Within r²SCAN with HSE06 band edges, a H interstitial defect (H_i) in ScAlCO [P63mc, No. 186] is found to have an E(+1/−1) - E_VBM of 1.71 eV and an E_CBM - E(+1/−1) of 0.46 eV.
The F–vacancy complex (F_O–V_Ge) in hexagonal germanium dioxide was studied in r2SCAN (remark: F_O–v_Ge(-3) may not be converged; F_O–v_Ge can rearrange into a lower defect), where its E(−1/−3) - E_VBM equals 3.16 eV.
Within HSE06, a S-on-Cd antisite defect (S_Cd) in CdZnS2 [Pmc21, No. 26] is found to have an E(+1/0) - E_VBM of 0.68 eV, a donor ionization energy (+1/0) of 1.94 eV, an E(0/−2) - E_VBM of 1.91 eV and an E_CBM - E(0/−2) of 0.70 eV.
Within HSE06, O vacancy in cubic Sc2O3 [Ia-3] is found to have an E(+2/+1) - E_VBM of 3.44 eV, an E_CBM - E(+2/+1) of 2.26 eV, an E(+1/0) - E_VBM of 4.22 eV, a donor ionization energy (+1/0) of 1.48 eV, an acceptor ionization energy (0/−1) of 5.45 eV and an E_CBM - E(0/−1) of 0.24 eV.
Within r²SCAN with HSE06 band edges, a Cu-site vacancy (V_Cu) in SrCu2GeSe4 [Ama2, No. 40] is found to have an acceptor ionization energy (0/−1) of 0.09 eV and an E_CBM - E(0/−1) of 1.61 eV.
Mn on the Mg site (Mn_Mg) in Mg3WO6 [R-3, No. 148] was studied in HSE06, where its E(+2/+1) - E_VBM equals 1.60 eV, its E_CBM - E(+2/+1) equals 3.21 eV, its E(+1/0) - E_VBM equals 2.36 eV and its donor ionization energy (+1/0) equals 2.44 eV.
The B–N complex (B_Si–N_O) in hafnon (hafnium silicate) was studied in PBE0, where its E(−1/−2) - E_VBM equals 3.94 eV.
A H-site vacancy (V_H) in C24H18Cu2I2N4O3 [C2, No. 5] (multiplicity 4, Wyckoff letter c, fractional position 0.13, 0.89, 0.68) was studied in r²SCAN+rVV10 with HSE06 band edges (remark: further charges may be stable), where its acceptor ionization energy (0/−1) equals 1.07 eV and its E_CBM - E(0/−1) equals 1.31 eV.